First-principles data

tetragonal ZrSi4GeN8 in I-4, tetragonal
functional: PET-MAD-S 1.6 (machine-learned potential)
remark: doubtful: the cell and its end members may not have kept one structure
energy of mixing from Si2GeN4 and ZrSi2N4 in the I-42d structure: 80.41 meV/atom